DFT results

At the DFT (r2SCAN) level, Ru3Al2Sn (P4/mmm) shows an absorptive part of the interband relative permittivity at 3 eV of 12 and an absorptive part of the interband relative permittivity at 5 eV of 5.4.
At the r2SCAN+rVV10 level, monoclinic WNiO$_{4}$(010) surface (5.6 Å thin film) (remark: not the ground state) shows a highest spin magnetic moment among all atomic sites of 1.677 Bohr magnetons.
At the r2SCAN+rVV10 level, TiAl(110) grown on SrNb$_{2}$O$_{6}$(011) (remark: this method failed a lab check: work of separation) shows an interfacial work of separation of 0.838 J/m^2.
According to DFT (r2SCAN), BaMg5Ge2 (Immm) has a mean net atomic charge of Ba from Bader analysis of 1.15 e and a mean net atomic charge of Ge from Bader analysis of -3.11 e.